Computed values

Crystal & Symmetry & Method & Result \\
\hline
triclinic Cu$_{2}$ZnSiS$_{3}$Te & P1 & PET-OMat-S (machine-learned potential) & unit cell volume 325.0 Å³; number of atoms in the cell 16 \\
rhombohedral V$_{2}$Cu$_{2}$C & R$\bar{3}$m & optB86b-vdW & unit-cell volume (hexagonal axes, Z = 3) 173.5 Å³ \\